Simulation summary

TaVAl (#63) / r2SCAN / magnetic moment per formula unit 0.00 μB
La3CI2 (#12) / r²SCAN+rVV10 / net moment 0.00 μB/formula unit
KLaSe4 (#125) / PBE / magnetic moment per formula unit 0.00 μB
NdTe3 (Cmcm) / BEEF-vdW (remark: other calculations of this phase find no net moment) / magnetic moment 3.06 μB/formula unit
CsGdHgSe3 (Cmcm) / r2SCAN (remark: in its own antiferromagnetic order) / magnetic moment 0.00 μB per formula unit
Ba3LuV4O12 (#166) / PBE+U (remark: another spin order may be lower) / total magnetic moment 1.0 μB per formula unit
YNiAl (Pnma) / PBEsol / net magnetic moment 0.00 μB/formula unit
BaSeO2(SO4) (#4) / r2SCAN / net magnetic moment 0.00 μB/formula unit